Calculated properties

| Formula | Symmetry | Method | Result |
|---|---|---|---|
| tetragonal Y₅P₄S | I4/m | r2SCAN | imaginary part of the dielectric constant due to interband transitions at 0.5 eV 2.0; imaginary part of the dielectric constant due to interband transitions at 0.75 eV 0.76; imaginary part of the dielectric constant due to interband transitions at 1 eV 0.43; imaginary part of the dielectric constant due to interband transitions at 1.25 eV 0.19; imaginary part of the dielectric constant due to interband transitions at 1.5 eV 0.30; imaginary part of the dielectric constant due to interband transitions at 2 eV 6.1 |
| Y2PdSe | Cmcm | r2SCAN | imaginary part of the dielectric constant due to interband transitions at 3 eV 7.2; imaginary part of the dielectric constant due to interband transitions at 5 eV 7.2 |
| monoclinic Pt₅IrSc₄ | C2/m | r2SCAN | imaginary part of the dielectric constant due to interband transitions at 0.5 eV 77; imaginary part of the dielectric constant due to interband transitions at 0.75 eV 56; imaginary part of the dielectric constant due to interband transitions at 1 eV 39; imaginary part of the dielectric constant due to interband transitions at 1.25 eV 32; imaginary part of the dielectric constant due to interband transitions at 1.5 eV 28; imaginary part of the dielectric constant due to interband transitions at 2 eV 19 |
| Sc5Rh4Pt | P4/mmm | r2SCAN | imaginary part of the dielectric constant due to interband transitions at 3 eV 5.9; imaginary part of the dielectric constant due to interband transitions at 5 eV 13 |